First-principles data

Mo3FeAl2 (P4mm)
functional: PET-OMat-S (machine-learned potential)
cell volume V (Z = 1): 87.94 Å³

HfAu (Pm3̄m, no. 221)
functional: DFT (PBEsol)
cell volume V: 38.07 Å³
number of formula units Z: 1

Zr₂GaC MAX phase
functional: N12
cell volume V (Z = 2): 131.5 Å³

CoNi₂Al₃ (C2/m, no. 12)
functional: PET-OMat-S (machine-learned potential)
cell volume V (12 atoms): 143.0 Å³

α-BeH₂
functional: hybrid DFT (HSE06)
cell volume V (36 atoms): 280.1 Å³
volume per atom: 7.780 Å³

ZrTiNi₂Si₄ (Pm, no. 6)
functional: DFT-LDA
cell volume V: 105.4 Å³
number of formula units Z: 1

GaS (R3̄m, no. 166)
functional: r²SCAN+rVV10
cell volume V (hexagonal axes): 259.4 Å³
number of atoms in the cell: 12

TiV2Tc3 (Cmmm)
functional: DFT (r2SCAN)
cell volume V (Z = 2): 167.5 Å³

Rb₂ScSbS₄ (P2/m, no. 10)
functional: DFT-LDA
cell volume V: 193.9 Å³
number of atoms in the cell: 8
volume per atom: 24.24 Å³

ZrNiGa (P6̄2m, no. 189)
functional: DFT (r2SCAN)
cell volume V: 139.8 Å³
number of formula units Z: 3

CO2-III (Cmce)
functional: optB88-vdW
cell volume V (Z = 4): 164.2 Å³

SrS₃ (Aea2, no. 41)
functional: PET-OMat-S+D3(BJ) (machine-learned potential)
cell volume V (Z = 4): 387.7 Å³

KCdSn (Imm2, no. 44)
functional: DFT (r2SCAN)
cell volume V (12 atoms): 370.4 Å³
volume per atom: 30.87 Å³

LaAuO₃ (Ama2, no. 40)
functional: DFT (r2SCAN)
cell volume V (Z = 4): 302.9 Å³

SnSiS₄ (P3m1, no. 156)
functional: r²SCAN+D3(BJ)
cell volume V: 123.1 Å³
number of formula units Z: 1

Sn₃SiGe₂N₆ (C2/m, no. 12)
functional: DFT (r2SCAN)
cell volume V (Z = 2): 290.9 Å³